DFT results

PrMn₂Si₂ (space group I4/mmm) by r2SCAN+DMFT at 600 K with a fixed double counting, paramagnetic, with an assumed rate for phonons -> paramagnet's resistivity at 600 K by DMFT 260 μΩ cm, paramagnet's Seebeck coefficient at 600 K by DMFT -1 μV/K
Sr₂MnRuO₆ (space group I4/m), double counting: fixed, bands: pbesol, kelvin: 600 by PBEsol+DMFT at 600 K with a fixed double counting, paramagnetic, with an assumed rate for phonons -> paramagnet's resistivity at 600 K by DMFT 430 μΩ cm, paramagnet's Seebeck coefficient at 600 K by DMFT -19 μV/K